Formula  Symmetry  Method  Lowest zone-center optical phonon frequency (negative if imaginary) [cm⁻¹]
palladium monogermanide  P2_13  HSE  58.16